Simulation summary

V12O29 (P-1) by r²SCAN+U => density of states effective mass for electrons 3.2 m_e, conduction-band effective DOS at 300 K 1.4e+20 cm^-3, energy of the next same-spin conduction band above the lowest conduction band 0.19 eV, absolute energy difference between the majority- and minority-spin conduction band edges 0.03 eV, hole effective mass 1.9 m_e, hole DOS mass m_dh 2.9 m_e
NH4GaBP2O8(OH) (P21/c) by DFT-r2SCAN => density of states effective mass for electrons 0.53 m_e, conduction-band effective DOS at 300 K 9.6e+18 cm^-3, splitting between the lowest and second-lowest conduction bands 1.41 eV, hole effective mass 4.2 m_e, hole DOS mass m_dh 12 m_e, effective density of states in the valence band at 300 K 1e+21 cm^-3